DFT results

formula	space group	method	result
C36H20Fe4O12P2S2	P-1, #2	r2SCAN+rVV10	average Bader volume of Fe 10.1 Å3; average Bader volume of H 6.3 Å3; average Bader volume of C 11.2 Å3; average Bader volume of P 13.5 Å3; average Bader volume of O 20.2 Å3; average Bader volume of S 21.6 Å3
Cu6Pt5	P1, #1	r2SCAN	average Bader volume of Pt 16.7 Å3; average Bader volume of Cu 10.6 Å3
GdHSe	P-6m2, #187	r2SCAN	average Bader volume of Gd 16.1 Å3; average Bader volume of H 7.6 Å3; average Bader volume of Se 27.9 Å3
AuLa2Rh2	P4/mbm, #127	r2SCAN	average Bader volume of La 20.6 Å3; average Bader volume of Rh 21.7 Å3; average Bader volume of Au 26.8 Å3
AuGd3O6	P-1, #2	r2SCAN	average Bader volume of Gd 14.4 Å3; average Bader volume of Au 17.8 Å3; average Bader volume of O 13.3 Å3
LiSrTa2O6(OH)	Ama2	r2SCAN	average Bader volume of Li 3.2 Å3; average Bader volume of Sr 15.3 Å3; average Bader volume of Ta 9.2 Å3; average Bader volume of O 15.0 Å3; average Bader volume of H 2.5 Å3
tetragonal AlPt3	P4/mbm, #127	r2SCAN	average Bader volume of Pt 18.1 Å3; average Bader volume of Al 4.8 Å3
Cs2Np2S6U	C2/m, #12	r2SCAN+rVV10	average Bader volume of Cs 38.0 Å3; average Bader volume of U 20.1 Å3; average Bader volume of Np 21.1 Å3; average Bader volume of S 33.0 Å3
C15H20O4S	P-1, #2	r2SCAN+rVV10	average Bader volume of C 9.3 Å3; average Bader volume of H 6.1 Å3; average Bader volume of O 15.9 Å3; average Bader volume of S 6.8 Å3
wurtzite MgSe	P6_3mc, #186	r2SCAN+rVV10	average Bader volume of Mg 6.8 Å3; average Bader volume of Se 45.3 Å3
Cl6CsInRb2	P2_1/c, #14	r2SCAN+rVV10	average Bader volume of Cs 38.6 Å3; average Bader volume of Rb 28.7 Å3; average Bader volume of In 13.6 Å3; average Bader volume of Cl 35.2 Å3
ordered Sr0.5Ca0.5Ga2	Immm, #71	r2SCAN	average Bader volume of Sr 20.1 Å3; average Bader volume of Ca 15.9 Å3; average Bader volume of Ga 27.5 Å3
Br8MnPb2Sn	P2/m, #10	r2SCAN+U+rVV10	average Bader volume of Pb 25.2 Å3; average Bader volume of Mn 12.5 Å3; average Bader volume of Sn 23.9 Å3; average Bader volume of Br 38.2 Å3
CLu3Sn	Pm-3m, #221	r2SCAN	average Bader volume of Lu 16.0 Å3; average Bader volume of Sn 40.6 Å3; average Bader volume of C 17.1 Å3
FeNi2Ti3	P4/mmm, #123	r2SCAN	average Bader volume of Ti 10.1 Å3; average Bader volume of Fe 16.0 Å3; average Bader volume of Ni 16.8 Å3
C2GaV4	Cmcm, #63	r2SCAN	average Bader volume of V 9.6 Å3; average Bader volume of Ga 17.7 Å3; average Bader volume of C 11.2 Å3